1. HfMnIrGe (F-43m): MS2 unit-cell volume 231.4 Å³, number of formula units Z 4
2. Fe2CoPt5Ni2 (P4mm, #99): EAM (force field) unit-cell volume (Z = 1) 127.4 Å³